First-principles data

Ba3MnVO8 (#166), substitutionally disordered alloy | HSE | theoretical electronic band gap: 3.73 eV
CaZn2 (Imma) | revTPSS | mass density: 4.69 g cm⁻³ | DOS at the Fermi level: 0.48 per eV per atom
Na2Cu2ZrS4 (#12), vacant sulfur site (Va_S), site 4i at 0.2 0 0.2 | r2SCAN with HSE06 band edges (remark: further charges may be stable) | (+2/0) CTL above the VBM: 0.65 eV | (+2/0) CTL below the CBM: 0.08 eV
CaRhIr2Al4 (R-3m) | r²SCAN | bulk modulus B_0: 105 GPa
In0.0625Ga0.9375As0.6875Sb0.3125/HgxZn1−xSe (x = 0.5) on a (110) InP substrate | HSE06 + SOC | E_v(In0.0625Ga0.9375As0.6875Sb0.3125) - E_v(Hg0.5Zn0.5Se): 0.793 eV | theoretical bandgap of In0.0625Ga0.9375As0.6875Sb0.3125: 0.559 eV | theoretical bandgap of Hg0.5Zn0.5Se: 0.850 eV
Li3MnSbO6 (#5) | r2SCAN+U | separation of the two highest valence bands in the VBM spin channel: 0.12 eV
LiN3 (R-3m) | DD-PBE0 | theoretical smallest direct gap: 7.380 eV
SbPOF8 (#14) | r2SCAN+rVV10 | electric field gradient V_zz at O: 12.5 ×10²¹ V/m² | O quadrupolar asymmetry parameter η_Q: 0.05 | modulus of the oxygen nuclear quadrupole coupling e²Qq/h: 7.75 MHz | highest O NQR frequency: 2.32 MHz
LiBH3 (#12) | HSE | theoretical electronic band gap: 6.23 eV
RbCdPO4 (#11), at 300 K | r²SCAN | lattice contribution to the thermal conductivity along a within one grain of size 100 nm: 1.1 W/m-K | lattice contribution to the thermal conductivity along b within one grain of size 100 nm: 1.3 W/m-K | κ_L ∥ c (within one 100 nm grain): 0.81 W/m-K
iridium (001) on a titanium dioxide (101) (rutile structure) substrate | r2SCAN+rVV10 | interface spacing: 1.53 Å
BaZn2(AsO4)2 (P21/c), Si on As's site, site 4e at 0.06 0.09 0.74, in the growth that favours it most | r2SCAN with HSE06 band edges (remark: further charges may be stable) | defect formation enthalpy with the Fermi energy at midgap: 1.03 eV